| crystal | space group | method | remark | result |
|---|---|---|---|---|
| PdSe$_{3}$Si | C2/m, no. 12 | r2SCAN+rVV10 | without LO-TO splitting | highest zone-center phonon frequency 463 cm⁻¹ |
| As$_{2}$CaPd | Cmcm, no. 63 | r2SCAN | - | volume 21.1 Å³ per atom |